First-principles data

According to PBE0, tetragonal O4PuSi (space group I41/amd) has a bandgap calculated with the PBE0 hybrid functional of 3.88 eV.